Boltzmann equation in r²SCAN+U, with O's mass set to 58.7 run on NiO (Fm3̄m, #225), temperature: 300, grain: 50, mass of: O, mass: 58.7 (remark: without scattering by spins) finished: κl,avg (300 K, BTE, r2SCAN+U, mass of one element modified) = 45.29 W m⁻¹ K⁻¹, κL along the highest-κL direction with one element's mass modified (BTE, r²SCAN+U, 300 K) = 45.29 W m⁻¹ K⁻¹, lowest directional κL at room temperature (r2SCAN+U, phonon BTE, one element's mass altered) = 45.29 W m⁻¹ K⁻¹, κL,max/κL,min at room temperature with the mass of one element modified (r²SCAN+U, BTE) = 1.00, mean lattice thermal conductivity κl at room temperature with all elements monoisotopic and one assigned a different mass (Boltzmann transport, r2SCAN with a Hubbard U) = 48.37 W m⁻¹ K⁻¹, a-axis phonon thermal conductivity κph at room temperature (Boltzmann transport, r2SCAN with Hubbard U, one element's mass artificially changed) = 45.29 W m⁻¹ K⁻¹